DFT results

Compound, Symmetry, Case, Functional, Remark, Result, measured
NaCaPt2In, Imm2, -, r2SCAN, -, ρ_calc 8.61 g/cm3; cohesive energy per atom 4.09 eV atom⁻¹; Fermi-level density of states 0.38 per eV per atom, -
B3 AlP, -, "under biaxial strain of +1.6% in the (110) plane, other dimensions fixed", PET-OMAD-S (machine-learned potential), -, frequency of the lowest Γ-point optical mode (negative values denote imaginary frequencies) 412.4 cm-1, -
fluorite-type PtIn2, -, -, PET-OMAD-S (machine-learned potential), -, incompressibility 99 GPa, -
Na2CuP, Cmcm, -, r2SCAN+rVV10, -, calculated minimum direct band gap 0.99 eV, -
ordered GaAs0.8Sb0.2, Cm, -, PET-OMat-S (machine-learned potential), -, average volume per atom 25.0 Å³/atom, -
NaLiZn2P2, P-3m1, -, r2SCAN+rVV10, -, calculated minimum direct band gap 1.94 eV, -
SrPt3B, Fd-3m, nonmagnetic calculation, r2SCAN, -, average volume per atom 18.8 Å³/atom, -
NaCoAs, P4/nmm, -, PBE, -, ρ_calc 4.87 g/cm3; E_compound − E_competing phases 12 meV/atom; cohesive energy per atom 3.35 eV atom⁻¹; Fermi-level density of states 0.67 per eV per atom, -
RbZn2(BO3)Cl2, R32, -, r2SCAN+rVV10, -, average volume per atom 21.2 Å³/atom, -
Hf4B2N3, P-3m1, -, r2SCAN, -, ρ_calc 12.98 g/cm3; E_compound − E_competing phases 37 meV/atom; cohesive energy per atom 7.40 eV atom⁻¹; Fermi-level density of states 0.24 per eV per atom, -
antiperovskite MgCo3C, Pm-3m, -, r2SCAN, -, site magnetic moment (max.) 1.23 μB; Js 0.00 T; absolute spin polarisation at the Fermi level 0.0 %; energy advantage of parallel spin alignment over the best alternative arrangement -52 meV per magnetic atom, -
MnIrSi, P-62m, -, r2SCAN, -, total magnetic moment per atom 1.32 μ_B/atom, -
theta-Al2O3, C2/m, -, HSE06, -, calculated minimum direct band gap 6.89 eV, "Al2O3 (hR10, R-3c): band gap = 8.7 eV (ceramic, >99% purity)"
K2HgF2, I4/mmm, -, r2SCAN+rVV10, -, average volume per atom 22.6 Å³/atom, -
hexagonal close-packed Zn, -, pressurized to 8 GPa, PBEsol, doubtful, mean Fermi velocity ⟨vF⟩ 14.31 10⁵ m/s, -
cryolite-type K3YF6, P21/c, -, r2SCAN, -, total magnetic moment per atom 0.00 μ_B/atom, -